Compound & Symmetry & Case & Theory & Remark & Result & expt. \\
\hline
Pb$_7$SnTe$_8$ & P4/mmm & - & PET-OMat-S (machine-learned potential) & - & lowest optical phonon at the zone centre (negative if imaginary) -47.30 cm⁻¹ & - \\
C6H9N3S & P-1 & - & r2SCAN+rVV10 shifted to the HSE06 gap & - & onset of direct absorption at 1 per μm 4.02 eV; theoretical onset above band gap 0.28 eV; onset of direct absorption at 10 per μm 4.17 eV; direct absorption at 589 nm 0.00 per μm; efficiency of an ideal solar cell 0.5 μm thick by direct absorption 0.1 % & - \\
amorphous germanium-tellurium-sulfur (20 at.% Ge, 12 at.% Te and 68 at.% S) & - & - & r2SCAN+rVV10 & a learned potential made the glass & density 3.018 g/cm³; Young's modulus 14.385 GPa; mean coordination 2.417; mean bond length 2.257 Å; formation energy -0.127 eV/atom & - \\
Al$_2$NP & Cm & (010) face, film 6.9 angstroms in thickness & PBEsol & - & surface electron affinity 3.8 eV & - \\
strontium metagermanate (SrGeO$_3$) & P2$_1$2$_1$2$_1$ & temp. 300 K & r²SCAN & - & frequency below which heat is carried (50%) 52 cm-1; frequency below which heat is carried (90%) 340 cm-1 & - \\
Cu$_3$ZnGe & R$\bar{3}$m & - & r²SCAN & - & nearest neighbours (Cu–Ge) 2.46 Å; nearest neighbours (Cu–Zn) 2.54 Å & - \\
Pd$_4$BiAs$_3$ & Imm2 & - & r²SCAN & - & permittivity at 633 nm (ε1) -6.0; permittivity at 633 nm (ε2) 23 & - \\
Ta$_2$Cr$_3$Si & P6$_3$/mmc & - & r²SCAN & - & states at the Fermi level 0.31 per eV per atom & - \\
Lu$_6$WO$_{12}$ & R$\bar{3}$ & lutetium self-interstitial ($\mathrm{Lu_{i}}$) & r2SCAN with HSE06 band edges & - & unpaired electrons (charge +3) 0.00; unpaired electrons (charge +2) 1 & - \\
CaLaGe$_3$ & Cmcm & - & r²SCAN & - & wavelength (dip in reflectance) 570 nm; reflectance (dip in reflectance) 43 % & - \\
strontium thioindate (SrIn$_2$S$_4$) & Fddd & nickel-on-indium substitution ($\mathrm{Ni_{In}}$), 32h site at (0.09, 0, 0.95), under the most favorable growth conditions for the defect & r2SCAN+rVV10 with HSE06 band edges & further charges may be stable & formation energy with Fermi level at valence band top (charge -3) 10.03 eV & - \\
C$_{12}$H$_{14}$CdCl$_4$N$_2$ & P2$_1$/c & - & r2SCAN+SOC & - & valence spin splitting 0.00 meV; valence spin splitting coefficient α 0.00 eV Å; conduction spin splitting 0.00 meV; conduction spin splitting coefficient α 0.00 eV Å & - \\
Li$_8$Au & I4/mmm & - & r²SCAN & - & density 2.58 g/cm³; energy above competing phases 13 meV/atom; cohesive energy 1.95 eV/atom; states at Fermi level 0.39 per eV per atom & - \\
BiTeO4 & C2/c & - & r²SCAN & - & mean Bader charge (Bi) 1.96 e; mean Bader charge (Te) 2.90 e; mean Bader charge (O) -1.21 e & - \\
MgZnGa2Al2O8 & Imm2 & -1.5% biaxial strain in the (001) plane, other dimensions held & mTASK & - & theoretical smallest direct gap 5.787 eV & - \\
SnF2 & Cc & - & r2SCAN+rVV10 & - & mean electron effective mass 0.74 electron masses & - \\
YMnNiC$_2$ & I$\bar{4}$m2 & - & r²SCAN & - & field gradient Vzz (Ni) 2.53 ×10²¹ V/m²; field gradient's asymmetry (Ni) 0.00; quadrupole coupling size (Ni) 9.91 MHz; highest NQR line (Ni) 4.96 MHz; field gradient Vzz (C) -1.07 ×10²¹ V/m²; field gradient's asymmetry (C) 0.04 & - \\
Ti$_5$CN$_4$ & P$\bar{6}$m2 & - & LDA & - & density of states within about 0.2 eV of the Fermi level 0.926 states/eV per atom; largest spin moment on one atom 0.000 μB & - \\
MgRh$_3$Zn$_2$ & P4/mmm & - & r²SCAN & metallic, and in good metals electrons carry most of the heat & bulk over shear modulus 2.14; longitudinal sound speed 5.37 km/s; transverse sound speed 2.88 km/s; mean sound speed 3.21 km/s; Debye temperature 399 K; minimum lattice thermal conductivity 1.1 W/(m K) & - \\
Ba$_2$MgH$_6$ & P$\bar{3}$m1 & temp. 300 K & r²SCAN & - & lattice thermal conductivity within one 100 nm grain (a) 3.2 W/(m K); lattice thermal conductivity within one 100 nm grain (b) 3.2 W/(m K); lattice thermal conductivity within one 100 nm grain (c) 4.1 W/(m K) & - \\
Hf$_4$CN & Cmmm & - & r²SCAN & - & lattice constant a 7.562 Å; lattice constant b 7.578 Å; lattice constant c 3.292 Å; density 13.03 g/cm³; mean distance to the nearest neighbour 2.244 Å & - \\
Fm-3m Al(100) on Fm-3m SrO(100) & - & - & r2SCAN+rVV10 & - & shortest distance across 1.80 Å; interface dipole 2.91 eV & - \\
junction between MgZnO (37.5% Mg) and MgZnO (18.75% Mg), strained to GaN (0001) & - & - & HSE06+SOC & this method failed a lab check: barrier for holes & hole barrier from the first layer into the second -0.196 eV & - \\
La2Rh6B & Fm-3m & - & PBEsol & - & volume 16 Å³ per atom & - \\
Cs$_2$SrCo$_3$F$_{12}$ & C2/m & - & r2SCAN+U & - & Curie Weiss temperature -176 K & - \\
LaMgPt2 & R-3m & - & r²SCAN & - & interband ε2 (0.5 eV) 27; interband ε2 (0.75 eV) 37; interband ε2 (1 eV) 39; interband ε2 (1.25 eV) 25; interband ε2 (1.5 eV) 20; interband ε2 (2 eV) 20 & - \\
YFI$_2$ & P6$_3$/mmc & under biaxial strain of +3% in the (11$\bar{2}$0) plane & rVV10 & - & energy relative to the unstrained cell 7.756 meV/atom; mean in-plane stress, positive in tension 1.329 GPa & - \\
Dy$_2$CoGe$_2$ & C2/m & (20$\bar{1}$) face, outermost layer Dy, subsurface DyGe & r²SCAN & - & work function 2.8 eV & - \\
Ag$_8$B$_3$C & Pm$\bar{3}$m & - & HSE06 & - & density of states within about 0.4 eV of the Fermi level 0.374 states/eV per atom & - \\
rutile-type zirconium oxide & - & - & r2SCAN with independent particles and G0W0's gap, at long wavelengths & - & long-wave birefringence by independent particles 0.108; long-wave refractive index by independent particles 2.03 & ZrO2 (baddeleyite, P21/c): size of the birefringence 0.07 (single crystal, at 589 nm); ZrO2 (cubic, Fm-3m): refractive index 2.18 (single crystal, at 589 nm, synthetic gem cubic zirconia) \\
NaTl$_3$In$_4$I$_8$ & R$\bar{3}$m & - & r2SCAN+rVV10 & - & energy above hull 48 meV/atom; cohesive energy 2.57 eV/atom; density 5.41 g/cm³; formation energy with spin-orbit coupling -0.628 eV/atom & - \\
YPtAu$_2$ & I4/mmm & - & SOGGA & - & density of states within about 0.2 eV of the Fermi level 0.367 states/eV per atom; mean Fermi velocity 6.203 10⁵ m/s & - \\